Simulation summary

With r2SCAN, we obtain for the Zn$_{\mathrm{Ga}}$–H$_{\mathrm{i}}$ complex in As1 Ga1 (remark: at or just beyond a band edge in HSE06) an ε(0/-2) − E$_{v}$ of 1.22 eV.